compound  space group  case  functional  longest distance from Sc to its first shell of neighbours [Å]  mean transverse strain [%]
ScSe3  Cmcm  -1.2% uniaxial strain along [010]  r2SCAN+D3(BJ)  2.944  0.075